Calculated properties

formula; symmetry; method; result
TaRh2Ni; P4/mmm; LDA (VWN); "density of states N(E) averaged over approximately EF ± 0.2 eV 0.855 states/eV per atom; average Fermi velocity 2.733 10⁵ m/s"
tetragonal RbLi₂TeI; I4mm; r2SCAN+rVV10 shifted to the HSE06 gap; "n∞ 1.98; optical permittivity ε_opt 3.94; refractive index at 589 nm 2.07; static electronic birefringence 0.015; birefringence at 589 nm 0.023; Vd 16"
triclinic K₄SnAs₂F₁₄; P1̄; r2SCAN meta-GGA; hole mass 8° off [110] 8.7 m₀
orthorhombic BaMg₂MnSe₄; Cmcm; r2SCAN+rVV10; "Ba 5p orbital occupancy per atom 6.0; Ba 5p-band center vs. VBM (occupied states) -12.61 eV; Mn 3d orbital occupancy per atom 5.4; Mn 3d-band center vs. VBM (occupied states) -2.58 eV; Se 4p orbital occupancy per atom 5.3; Se 4p-band center vs. VBM (occupied states) -2.20 eV"
monoclinic Ba₄IrSn; C2/c; r2SCAN meta-GGA; "Sn 5p orbital occupancy per atom 4.2; Sn 5p-band center vs. EF (occupied states) -1.14 eV"
monoclinic Ra₂Cu₂NpS₅; C2/m; r2SCAN meta-GGA; electron band mass 7.80 m₀
Ti2IrS6; C2/m; r2SCAN+rVV10; "ωp 1.85 eV; Fermi velocity vF (rms) 3.14 ×10⁵ m/s; λ × ρ0 48.9 ×10⁻¹⁶ Ω m²; minimum plasma energy ħω_p 0.25 eV; maximum plasma frequency 3.12 eV; best-axis ρλ 17.5 ×10⁻¹⁶ Ω m²"
monoclinic Au₂Sc₂SeS₃; Cm; r2SCAN meta-GGA; lowest q = 0 optical phonon frequency ν_opt (minus sign if imaginary) 47.83 cm-1